compound & symmetry & case & functional & remark & result \\
\hline
orthorhombic Ga5P3Se3 & Pmm2 & - & DFT (r2SCAN) & - & mean electron effective mass 0.24 m_e \\
ZrMoSe4 & P2/m & - & r²SCAN+rVV10 & - & formation energy -0.95 eV/atom \\
hexagonal Y6Ca2SbSe7 & P63/mmc & - & DFT (r2SCAN) & - & density 5.31 g/cm³; energy above competing phases 23 meV/atom; cohesive energy 5.06 eV/atom; states at Fermi level 0.33 per eV per atom \\
antiperovskite SnY3C & - & - & DFT (r2SCAN) & - & electrons per atom (filled shells, Y 4d) 2.0; electrons per atom (filled shells, Sn 5s) 1.4; band centre from the Fermi level (filled shells, Sn 5s) -7.85 eV; electrons per atom (filled shells, Sn 5p) 3.2; band centre from the Fermi level (filled shells, Sn 5p) -2.54 eV; electrons per atom (filled shells, C 2p) 3.4 \\
tetragonal NaCs2SbSe4 & I-42m & - & vdW-DF3-opt1 & - & lowest optical phonon at the zone centre (negative if imaginary) 37.18 cm⁻¹ \\
melt-quenched amorphous C-Si (13 at.% Si, balance C, mass density 2.571 g cm⁻³) & - & - & r²SCAN+rVV10 & a learned potential made the glass & harmonic heat capacity (500 K) 1.16 J/(g K); harmonic heat capacity (600 K) 1.29 J/(g K) \\
Fm-3m CdO(100) on Pnma Ba3GeO(010) & - & - & r²SCAN+rVV10 & - & work of separation 1.07 J/m²; shortest distance across 2.24 Å \\
orthorhombic Ta5PbGe6 & Cmmm & - & DFT (r2SCAN) & - & density 11.28 g/cm³; mean distance to the nearest neighbour 2.631 Å; lattice constant a 6.219 Å; lattice constant b 15.69 Å; lattice constant c 4.671 Å; mean distance from the Ta site to its 4 nearest neighbours 2.705 Å \\
LaIrO5 & P-1 & - & hybrid DFT (HSE06) & - & calculated band gap 1.07 eV \\
rhombohedral ZnY8Te4S3 & R-3m & - & r²SCAN+rVV10 & - & elastic constant (C11) 125 GPa; elastic constant (C12) 40.2 GPa; elastic constant (C13) 54.2 GPa; elastic constant (C33) 118 GPa; elastic constant (C44) 57.0 GPa; elastic constant (C14) -23.6 GPa \\
tetragonal SnNiNa2Te4 & I-4 & - & hybrid DFT (HSE06) & - & calculated smallest direct gap 0.814 eV; hole mass (harmonic mean over directions) 0.715 m_e \\
tetragonal PbTiO3 & P4mm & interstitial Mo & r²SCAN with HSE06 band edges & further charges may be stable & zero phonon line (hole capture at charge +3) 1.91 eV; mean phonon energy (hole capture at charge +3) 79 meV; emission width at 300 K (hole capture at charge +3) 0.53 eV \\
tetragonal Ga4AgY5 & P4/mmm & - & DFT (r2SCAN) & - & bulk modulus 70 GPa \\
trigonal ZnO & P3m1 & - & DFT (r2SCAN) & signs depend on the cell's orientation & ions' part of the Pockels coefficient (r33) 0.56 pm/V; ions' part of the Pockels coefficient (r13) -0.05 pm/V; ions' part of the Pockels coefficient (r51) -0.19 pm/V; ions' part of the Pockels coefficient (r22) -0.13 pm/V \\
Li6LaPd2 & P4/mmm & - & DFT (r2SCAN) & - & unscreened plasma energy of free electrons 4.14 eV; least unscreened plasma energy over polarisations 3.88 eV; lowest plasmon 7.55 eV; plasmonic quality −ε1/ε2 at 633 nm 1.2; sunlight absorbed by an opaque piece 31 %; daylight through a 10 nm film 51 % \\
tetragonal Ag5LaF8 & I-4m2 & - & DFT (r2SCAN) & - & formation energy -2.07 eV/atom \\